According to r²SCAN, Sc3RhO6 [R-3, rhombohedral] (at T = 300 K) has a κL ∥ a (within one 100 nm grain) of 9.4 W m-1 K-1, a b-axis κph within one 100 nm crystallite of 9.4 W m-1 K-1 and a κL ∥ c (within one 100 nm grain) of 8.2 W m-1 K-1.

At the r2SCAN+rVV10 level, Cd3AsI2Br [Pm, monoclinic] (at T = 300 K) shows a κL ∥ a (within one 100 nm grain) of 0.35 W m-1 K-1, a b-axis κph within one 100 nm crystallite of 0.48 W m-1 K-1 and a κL ∥ c (within one 100 nm grain) of 0.26 W m-1 K-1.

According to r²SCAN, Hg2P3Cl [C2/c, monoclinic] (at T = 600 K) has a κL ∥ a (within one 100 nm grain) of 0.70 W m-1 K-1, a b-axis κph within one 100 nm crystallite of 0.60 W m-1 K-1 and a κL ∥ c (within one 100 nm grain) of 0.68 W m-1 K-1.

According to r2SCAN+U, BiMnVO5 [P-1, triclinic] (at T = 300 K) has a κL ∥ a (within one 100 nm grain) of 2.2 W m-1 K-1, a b-axis κph within one 100 nm crystallite of 2.2 W m-1 K-1 and a κL ∥ c (within one 100 nm grain) of 2.5 W m-1 K-1.

According to r2SCAN+rVV10, γ-Sr2GeSe4 (at T = 300 K) has a κL ∥ a (within one 100 nm grain) of 0.55 W m-1 K-1, a b-axis κph within one 100 nm crystallite of 0.52 W m-1 K-1 and a κL ∥ c (within one 100 nm grain) of 0.56 W m-1 K-1.

At the r²SCAN level, AgBS2 [I-42d, tetragonal] (at T = 300 K) shows a κL ∥ a (within one 100 nm grain) of 2.4 W m-1 K-1, a b-axis κph within one 100 nm crystallite of 2.4 W m-1 K-1 and a κL ∥ c (within one 100 nm grain) of 2.1 W m-1 K-1.

At the r²SCAN level, BaMoO3(SeO3) [P21/c] (at 300 K) shows a κL ∥ a (within one 100 nm grain) of 0.70 W m-1 K-1, a b-axis κph within one 100 nm crystallite of 1.2 W m-1 K-1 and a κL ∥ c (within one 100 nm grain) of 0.99 W m-1 K-1.

At the r2SCAN+rVV10 level, BaP15 [P-1] (at 600 K) (remark: metallic, and in good metals electrons carry most of the heat; the lattice part leaves out scattering by electrons, so may be too high) shows a κL ∥ a (within one 100 nm grain) of 1.0 W m-1 K-1, a b-axis κph within one 100 nm crystallite of 1.7 W m-1 K-1 and a κL ∥ c (within one 100 nm grain) of 0.59 W m-1 K-1.

According to r²SCAN, Mg2NbN3 [C2/c, monoclinic] (at T = 300 K) has a κL ∥ a (within one 100 nm grain) of 13 W m-1 K-1, a b-axis κph within one 100 nm crystallite of 6.9 W m-1 K-1 and a κL ∥ c (within one 100 nm grain) of 14 W m-1 K-1.

According to r²SCAN, Cu4NiSi2S7 [P1, triclinic] (at T = 600 K) has a κL ∥ a (within one 100 nm grain) of 1.5 W m-1 K-1, a b-axis κph within one 100 nm crystallite of 1.4 W m-1 K-1 and a κL ∥ c (within one 100 nm grain) of 1.4 W m-1 K-1.

At the r²SCAN level, PbZrS3 [Pnma, orthorhombic] (at T = 300 K) shows a κL ∥ a (within one 100 nm grain) of 0.44 W m-1 K-1, a b-axis κph within one 100 nm crystallite of 2.2 W m-1 K-1 and a κL ∥ c (within one 100 nm grain) of 0.38 W m-1 K-1.

According to r2SCAN+U, AgNiGaF6 [P-31c, trigonal] (at T = 600 K) has a κL ∥ a (within one 100 nm grain) of 1.4 W m-1 K-1, a b-axis κph within one 100 nm crystallite of 1.4 W m-1 K-1 and a κL ∥ c (within one 100 nm grain) of 0.62 W m-1 K-1.

At the r2SCAN+rVV10 level, LiHgPO4 [P-42_1m, tetragonal] (at T = 300 K) shows a κL ∥ a (within one 100 nm grain) of 4.2 W m-1 K-1, a b-axis κph within one 100 nm crystallite of 4.2 W m-1 K-1 and a κL ∥ c (within one 100 nm grain) of 1.1 W m-1 K-1.

At the r²SCAN level, ZnTa2O6 [P321, trigonal] (at T = 300 K) shows a κL ∥ a (within one 100 nm grain) of 3.0 W m-1 K-1, a b-axis κph within one 100 nm crystallite of 3.0 W m-1 K-1 and a κL ∥ c (within one 100 nm grain) of 4.0 W m-1 K-1.

At the r2SCAN+rVV10 level, CuAlSnSe4 [I-4, tetragonal] (at T = 600 K) shows a κL ∥ a (within one 100 nm grain) of 1.4 W m-1 K-1, a b-axis κph within one 100 nm crystallite of 1.4 W m-1 K-1 and a κL ∥ c (within one 100 nm grain) of 1.7 W m-1 K-1.

At the r²SCAN level, Sr2Sb2O7 weberite (at T = 600 K) shows a κL ∥ a (within one 100 nm grain) of 1.9 W m-1 K-1, a b-axis κph within one 100 nm crystallite of 2.0 W m-1 K-1 and a κL ∥ c (within one 100 nm grain) of 1.7 W m-1 K-1.